Calculated properties

Calculations on cubic Mg$_{3}$MnTe$_{4}$ (space group P$\bar{4}$3m) with r²SCAN yield a formation energy of -0.9 eV/atom.

Calculations on tetragonal BaAg$_{2}$Hg$_{2}$O$_{4}$ (space group P4/nbm) with r²SCAN yield a formation energy of -0.9 eV/atom.

Calculations on monoclinic RbBaInP$_{2}$ (space group C2/m) with r2SCAN+rVV10 yield a formation energy of -0.8 eV/atom.

Calculations on tetragonal Hf$_{2}$AuCu (space group P4/mmm) with rMS-RPBEl yield a formation energy of -0.3 eV/atom.

With r²SCAN, we obtain for trigonal Mg$_{3}$Cd$_{3}$Se$_{5}$Te (space group P3m1) a formation energy of -1.1 eV/atom.

With GGA-PBEsol, we obtain for orthorhombic LaPdGa$_{2}$ (space group Cmcm) a formation energy of -0.8 eV/atom.

With SevenNet-l3i5+D3(BJ) (machine-learned potential), we obtain for C8H18N2Te4 (space group C2/m) (remark: doubtful: it relaxed to a cell whose proportions differ from the given one's by over 8%) a formation energy of 0.0 eV/atom.

Calculations on tetragonal ordered Ba$_{0.5}$Sr$_{0.5}$Au$_{2}$Sn$_{2}$ (space group P4mm) with BLYP yield a formation energy of -0.5 eV/atom.

Calculations on rhombohedral In$_{4}$Al$_{3}$Sb$_{7}$ (space group R3m) with GGA-PBEsol yield a formation energy of -0.1 eV/atom.

With r²SCAN, we obtain for tetragonal YZr$_{2}$Rh$_{3}$ (space group P4/mmm) a formation energy of -0.9 eV/atom.

With r2SCAN+rVV10, we obtain for triclinic Rb$_{2}$KPaI$_{8}$ (space group P$\bar{1}$) a formation energy of -1.4 eV/atom.

Calculations on tetragonal ordered In$_{0.4}$Al$_{0.6}$As$_{0.8}$Sb$_{0.2}$ (space group I$\bar{4}$m2) with r²SCAN yield a formation energy of -0.4 eV/atom.